With PBEsol, we obtain for a substitutional barium impurity at the lanthanum site (Ba_La) (site 4 of 4) in AgAu₃La₄ (space group Pm, #6) (1 in every 16 substituted) a density of states within about 0.4 eV of the Fermi level of 0.872 states/eV per atom.
Calculations on Ta11Cr (space group Cmmm) with PBEsol yield a density of states within about 0.4 eV of the Fermi level of 1.252 states/eV per atom.
With r2SCAN, we obtain for TiNbRh6Pb4 (space group Cmmm) a density of states within about 0.4 eV of the Fermi level of 0.705 states/eV per atom.
With r²SCAN+rVV10, we obtain for a substitutional tungsten impurity at the vanadium site (W_V) in MoVTi₂C₄ (space group R3m, #160) (1 in every 4 substituted) a density of states within about 0.4 eV of the Fermi level of 0.339 states/eV per atom.
Calculations on NbSn₂TiSe₈ (space group P3m1, #156) ((0001) in-plane biaxial strain of -3%, no out-of-plane cell relaxation) with r²SCAN+rVV10 yield a density of states within about 0.4 eV of the Fermi level of 0.262 states/eV per atom, an energy relative to the unstrained cell of 22.17 meV/atom and a mean in-plane stress, positive in tension of -5.211 GPa.
With HSE06, we obtain for CoRuHfSc (space group F4̄3m, #216) (remark: doubtful: the cells may be in different spin or electronic states, so their differences needn't come from the stated change) a density of states within about 0.4 eV of the Fermi level of 0.266 states/eV per atom.
Calculations on tetragonal Heusler SnRh₂Fe with HSE06 (remark: not the ground state) yield a density of states within about 0.4 eV of the Fermi level of 0.250 states/eV per atom, a highest zone-centre vibration of the computed cell of 232.6 cm⁻¹ and a largest spin moment on one atom of 3.550 μB.
With PBEsol, we obtain for CaLaTe2 (space group P4/mmm) a density of states within about 0.4 eV of the Fermi level of 0.426 states/eV per atom and a highest zone-centre vibration of the computed cell of 167.8 cm⁻¹.
With HSE06+D3(BJ), we obtain for I substituting for Cl in BaBi4O6Cl2 (space group I4/mmm) (1 in 4) a density of states within about 0.4 eV of the Fermi level of 0.071 states/eV per atom.
Calculations on Pt₂TiZrSi₄ (space group Amm2, #38) ((1,1) superlattice) with MS-PBEl yield a density of states within about 0.4 eV of the Fermi level of 0.291 states/eV per atom.
Calculations on Pt4Cu3 (space group I4/mmm) with PBEsol yield a density of states within about 0.4 eV of the Fermi level of 0.945 states/eV per atom.
With r2SCAN, we obtain for a neutral phosphorus vacancy (V_P) in Co₄CaP₂ (space group P4₂/mnm, #136) (28-atom simulation cell) (remark: doubtful: the cells may be in different spin or electronic states, so their differences needn't come from the stated change) a density of states within about 0.4 eV of the Fermi level of 0.803 states/eV per atom and a net spin moment of the cell of 19.31 μB.
Calculations on NbPt4S4Se6 (space group P3m1) with r²SCAN+D3(BJ) yield a density of states within about 0.4 eV of the Fermi level of 0.212 states/eV per atom.
Calculations on a neutral Nb vacancy in NbMoSe2Te2 (space group P-6m2) (24-atom cell) with r²SCAN+rVV10 yield a density of states within about 0.4 eV of the Fermi level of 0.495 states/eV per atom.
With WC, we obtain for Ru2NiCuAl2 (space group P4mm) a density of states within about 0.4 eV of the Fermi level of 0.865 states/eV per atom.
With r2SCAN, we obtain for a neutral N interstitial in YbGa2Al2 (space group I4/mmm) (25-atom cell) (remark: doubtful) a density of states within about 0.4 eV of the Fermi level of 1.267 states/eV per atom.
Calculations on Co₃Ir₃Mo₂ (space group P6̄m2, #187) with r²SCAN+rVV10 yield a density of states within about 0.4 eV of the Fermi level of 0.600 states/eV per atom, a spin polarisation near the Fermi level of -7.97 % and a largest spin moment on one atom of 1.453 μB.
With PBEsol, we obtain for Hf5SnSb2 (space group C2/c) a density of states within about 0.4 eV of the Fermi level of 0.711 states/eV per atom.
Calculations on a neutral nitrogen vacancy (Vac_N) (site 2 of 5) in V₂Zr₅C₂N₅ (space group P1, #1) (28-atom simulation cell) with HSE12 (remark: doubtful: the cells may differ in a second way, such as a distortion that only some of them made, so their differences needn't come from the stated change) yield a density of states within about 0.4 eV of the Fermi level of 0.247 states/eV per atom.
Calculations on Ag substituting for Zn (12-fold site) in BaZn6Si2 (space group P4/mmm) (1 in 24) with HSE06 (remark: doubtful) yield a density of states within about 0.4 eV of the Fermi level of 0.202 states/eV per atom.
With LDA, we obtain for Sr3Ta4O12 (space group Im-3) (remark: doubtful) a density of states within about 0.4 eV of the Fermi level of 0.158 states/eV per atom.
With PBEsol, we obtain for Ni3Sn2Bi (space group Cmcm) a density of states within about 0.4 eV of the Fermi level of 0.509 states/eV per atom.
Calculations on ZrTa3Si4Te4 (space group I4mm) (+2.4% biaxial strain in the (001) plane, other dimensions held) with GAM yield a density of states within about 0.4 eV of the Fermi level of 0.396 states/eV per atom.
With r2SCAN, we obtain for AgPtF₆ (space group P3̄1c, #163) a density of states within about 0.4 eV of the Fermi level of 0.733 states/eV per atom.